r²SCAN+D3(BJ)-ATM run on C2H6IN in Pbca finished: formation energy = -0.08 eV per atom